DFT results

At the DFT-r2SCAN level, chalcopyrite silver aluminum selenide [I-42d] shows a conventional cell volume of 393.8 Å³ and a number of formula units Z of 4.

At the DFT-PBE level, CeNaP2Se6 [P21/c] shows a conventional cell volume of 1065 Å³, a number of atoms in the cell of 40 and a volume per atom of 26.63 Å³.

According to r2SCAN+D3(BJ), zirconium monotelluride [P4/nmm] has a conventional cell volume (Z = 2) of 100.4 Å³.

At the DFT-HSE06 level, tetrahydroxydiboron [P21/c] shows a conventional cell volume of 440.4 Å³, a number of formula units Z of 4 and a volume per atom of 11.01 Å³.

At the DFT-r2SCAN level, Zn2Hg3S4Te [R3m] shows a conventional cell volume (hexagonal axes) of 753.9 Å³ and a number of formula units Z of 3.

According to vdW-DF-cx, trigonal strontium digermanide has a conventional cell volume of 74.55 Å³ and a number of atoms in the cell of 3.

According to WC, Ga2InGe [P4/mmm] has a conventional cell volume (Z = 1) of 79.92 Å³ and a volume per atom of 19.98 Å³.

At the r2SCAN+rVV10 level, In2HgTe3Se [P3m1] shows a conventional cell volume (7 atoms) of 231.7 Å³.

According to r2SCAN+rVV10, ordered CsGeBr1.5Cl1.5 [P3m1] has a conventional cell volume of 342.2 Å³ and a number of atoms in the cell of 10.

According to DFT-PBEsol, Cu3NiRu [I4mm] has a conventional cell volume of 116.2 Å³ and a number of formula units Z of 2.

According to DFT-PBEsol, TiGeCSi [P3m1] has a conventional cell volume (Z = 1) of 62.85 Å³.

At the DFT-HSE06 level, lithium thioantimonate [P-43m] shows a conventional cell volume (Z = 1) of 173.0 Å³.

At the MACE-MPA-0 (machine-learned potential) level, CaCu5-type Cu5Y [P6/mmm] shows a conventional cell volume of 90.98 Å³, a number of atoms in the cell of 6 and a volume per atom of 15.16 Å³.

According to DFT-r2SCAN, aluminum orthoborate [P21/c] has a conventional cell volume (40 atoms) of 308.8 Å³.

At the MACE-MPA-0 (machine-learned potential) level, lanthanum tantalate [P2/c] shows a conventional cell volume of 168.9 Å³ and a number of atoms in the cell of 12.

At the EAM (force field) level, NiCoFe [I4mm] shows a conventional cell volume of 67.22 Å³, a number of formula units Z of 2 and a volume per atom of 11.20 Å³.